First-principles data

At the r²SCAN+U level, MgZnCoF6 [P-31c] (at 300 K) shows a phonon frequency below which 50% of the heat is carried for a grain size of 100 nm of 91 1/cm and a phonon frequency below which 90% of the heat is carried for a grain size of 100 nm of 258 1/cm.
According to DFT (r2SCAN), ullmannite-type IrSbSe (T = 600 K) has a phonon frequency below which 50% of the heat is carried for a grain size of 100 nm of 68 1/cm and a phonon frequency below which 90% of the heat is carried for a grain size of 100 nm of 131 1/cm.
According to DFT (r2SCAN), molybdic anhydride [Pc] (T = 600 K) has a phonon frequency below which 50% of the heat is carried for a grain size of 100 nm of 92 1/cm and a phonon frequency below which 90% of the heat is carried for a grain size of 100 nm of 381 1/cm.
According to r²SCAN+U, Na2CoGeO4 [Pmn2_1] (T = 600 K) has a phonon frequency below which 50% of the heat is carried for a grain size of 100 nm of 71 1/cm and a phonon frequency below which 90% of the heat is carried for a grain size of 100 nm of 182 1/cm.
According to DFT (r2SCAN), rhombohedral NdOF [R-3m] (at 600 K) has a phonon frequency below which 50% of the heat is carried for a grain size of 100 nm of 90 1/cm and a phonon frequency below which 90% of the heat is carried for a grain size of 100 nm of 214 1/cm.
At the r²SCAN+U level, SrNiPuO6 [C2/c] (at 600 K) shows a phonon frequency below which 50% of the heat is carried for a grain size of 100 nm of 61 1/cm and a phonon frequency below which 90% of the heat is carried for a grain size of 100 nm of 257 1/cm.
According to DFT (r2SCAN), AgGeF6 [P-1] (at 300 K) has a phonon frequency below which 50% of the heat is carried for a grain size of 100 nm of 53 1/cm and a phonon frequency below which 90% of the heat is carried for a grain size of 100 nm of 271 1/cm.
According to r²SCAN+rVV10, KCeSiS4 [P2_1] (T = 300 K) has a phonon frequency below which 50% of the heat is carried for a grain size of 100 nm of 38 1/cm and a phonon frequency below which 90% of the heat is carried for a grain size of 100 nm of 183 1/cm.
According to DFT (r2SCAN), alpha-hafnium fluoride (T = 300 K) has a phonon frequency below which 50% of the heat is carried for a grain size of 100 nm of 72 1/cm and a phonon frequency below which 90% of the heat is carried for a grain size of 100 nm of 155 1/cm.
At the DFT (r2SCAN) level, NaBeSb [P6_3/mmc] (T = 300 K) shows a phonon frequency below which 50% of the heat is carried for a grain size of 100 nm of 87 1/cm and a phonon frequency below which 90% of the heat is carried for a grain size of 100 nm of 251 1/cm.
At the DFT (r2SCAN) level, Hf5Ge3 [P6_3/mcm] (T = 300 K) shows a phonon frequency below which 50% of the heat is carried for a grain size of 100 nm of 71 1/cm and a phonon frequency below which 90% of the heat is carried for a grain size of 100 nm of 158 1/cm.
At the DFT (r2SCAN) level, Ba5(PO4)3Br [P63/m] (at 300 K) shows a phonon frequency below which 50% of the heat is carried for a grain size of 100 nm of 39 1/cm and a phonon frequency below which 90% of the heat is carried for a grain size of 100 nm of 111 1/cm.
According to DFT (r2SCAN), SrVHTeO6 [P2_1/c] (T = 300 K) has a phonon frequency below which 50% of the heat is carried for a grain size of 100 nm of 50 1/cm and a phonon frequency below which 90% of the heat is carried for a grain size of 100 nm of 258 1/cm.
At the DFT (r2SCAN) level, Tm2CuB4O10 [P2_1/c] (T = 300 K) shows a phonon frequency below which 50% of the heat is carried for a grain size of 100 nm of 87 1/cm and a phonon frequency below which 90% of the heat is carried for a grain size of 100 nm of 474 1/cm.
According to r²SCAN+U, BiCoIrO6 [P42nm] (at 300 K) has a phonon frequency below which 50% of the heat is carried for a grain size of 100 nm of 77 1/cm and a phonon frequency below which 90% of the heat is carried for a grain size of 100 nm of 172 1/cm.
At the DFT (r2SCAN) level, LiSi2N3 [Cmc2_1] (T = 600 K) shows a phonon frequency below which 50% of the heat is carried for a grain size of 100 nm of 188 1/cm and a phonon frequency below which 90% of the heat is carried for a grain size of 100 nm of 462 1/cm.
According to r²SCAN+U, Mg2TaMoO6 [R3] (T = 600 K) has a phonon frequency below which 50% of the heat is carried for a grain size of 100 nm of 78 1/cm and a phonon frequency below which 90% of the heat is carried for a grain size of 100 nm of 196 1/cm.
According to DFT (r2SCAN), stannic pyrophosphate [P-1] (T = 300 K) has a phonon frequency below which 50% of the heat is carried for a grain size of 100 nm of 79 1/cm and a phonon frequency below which 90% of the heat is carried for a grain size of 100 nm of 259 1/cm.
According to DFT (r2SCAN), double perovskite NaLa2IrO6 (T = 300 K) has a phonon frequency below which 50% of the heat is carried for a grain size of 100 nm of 56 1/cm and a phonon frequency below which 90% of the heat is carried for a grain size of 100 nm of 152 1/cm.
At the DFT (r2SCAN) level, Ca3MoN4 [Pmn2_1] (T = 300 K) shows a phonon frequency below which 50% of the heat is carried for a grain size of 100 nm of 90 1/cm and a phonon frequency below which 90% of the heat is carried for a grain size of 100 nm of 195 1/cm.
According to DFT (r2SCAN), NiAlS2 [I2_12_12_1] (T = 300 K) has a phonon frequency below which 50% of the heat is carried for a grain size of 100 nm of 61 1/cm and a phonon frequency below which 90% of the heat is carried for a grain size of 100 nm of 145 1/cm.
At the DFT (r2SCAN) level, Rb2CaCd2O4 [C2/m] (T = 300 K) shows a phonon frequency below which 50% of the heat is carried for a grain size of 100 nm of 58 1/cm and a phonon frequency below which 90% of the heat is carried for a grain size of 100 nm of 230 1/cm.
At the DFT (r2SCAN) level, AgGeSiP3 [Cm] (T = 600 K) shows a phonon frequency below which 50% of the heat is carried for a grain size of 100 nm of 68 1/cm and a phonon frequency below which 90% of the heat is carried for a grain size of 100 nm of 174 1/cm.
According to DFT (r2SCAN), CsBe4(BO3)3 [Pnma] (T = 600 K) has a phonon frequency below which 50% of the heat is carried for a grain size of 100 nm of 168 1/cm and a phonon frequency below which 90% of the heat is carried for a grain size of 100 nm of 552 1/cm.
According to r²SCAN+rVV10, ZnBeTe2 [Pmc2_1] (T = 300 K) has a phonon frequency below which 50% of the heat is carried for a grain size of 100 nm of 66 1/cm and a phonon frequency below which 90% of the heat is carried for a grain size of 100 nm of 115 1/cm.
At the DFT (r2SCAN) level, Ba3YRhO6 [R-3c] (T = 600 K) shows a phonon frequency below which 50% of the heat is carried for a grain size of 100 nm of 71 1/cm and a phonon frequency below which 90% of the heat is carried for a grain size of 100 nm of 235 1/cm.
According to r²SCAN+U, α-MnMoO4-type CrVO4 [C2/m] (at 300 K) has a phonon frequency below which 50% of the heat is carried for a grain size of 100 nm of 94 1/cm and a phonon frequency below which 90% of the heat is carried for a grain size of 100 nm of 288 1/cm.
At the r²SCAN+rVV10 level, stannic selenide [R-3m] (T = 600 K) shows a phonon frequency below which 50% of the heat is carried for a grain size of 100 nm of 63 1/cm and a phonon frequency below which 90% of the heat is carried for a grain size of 100 nm of 131 1/cm.
According to DFT (r2SCAN), Sr3PbF8 [I4/mmm] (T = 300 K) has a phonon frequency below which 50% of the heat is carried for a grain size of 100 nm of 59 1/cm and a phonon frequency below which 90% of the heat is carried for a grain size of 100 nm of 214 1/cm.
At the DFT (r2SCAN) level, ordered MgSe0.75S0.25 [Pm-3m] (T = 300 K) shows a phonon frequency below which 50% of the heat is carried for a grain size of 100 nm of 71 1/cm and a phonon frequency below which 90% of the heat is carried for a grain size of 100 nm of 219 1/cm.
At the r²SCAN+rVV10 level, CsLuS2 [R-3m] (T = 600 K) shows a phonon frequency below which 50% of the heat is carried for a grain size of 100 nm of 57 1/cm and a phonon frequency below which 90% of the heat is carried for a grain size of 100 nm of 114 1/cm.
According to r²SCAN+rVV10, CuIn3P2Te2 [P-4m2] (at 300 K) has a phonon frequency below which 50% of the heat is carried for a grain size of 100 nm of 55 1/cm and a phonon frequency below which 90% of the heat is carried for a grain size of 100 nm of 99 1/cm.